VNO (#14)
functional: PET-OMAD-S (machine-learned potential)
unit-cell volume (Z = 4): 105.2 Å³

InVO$_2$ (#12)
functional: r2SCAN
unit cell volume (8 atoms): 103.9 Å³

Ca3FeAlHf2SiO12 (I-42d)
functional: r2SCAN+U
unit-cell volume (160 atoms): 1958 Å³

KCu2AsO4 (I222)
functional: PBEsol
volume of the unit cell (16 atoms): 221.2 Å³

Lu7Bi8RhO32 (C2)
functional: B3LYP
cell volume V: 1246 Å³
number of atoms in the cell: 96

Ni$_4$SiGe (#187)
functional: MACE-MPA-0 (machine-learned potential)
unit cell volume: 68.59 Å³
number of formula units Z: 1

Ti$_3$RhNi$_2$ (#123)
functional: PBEsol
unit cell volume (Z = 1): 81.30 Å³

Cs$_2$Nb$_3$ReO$_{12}$ (#146)
functional: r2SCAN
volume of the conventional unit cell (hexagonal axes, Z = 3): 862.4 Å³
volume per atom: 15.97 Å³